First-principles data

Compound & Space group & Case & Method & Energy of cleavage [J/m2] \\
\hline
S3 Se3 Sn2 Ti1 & R3 & two-dimensional (2D) nanosheet, 2-layer stack & r²SCAN+D3(BJ) & 0.3 \\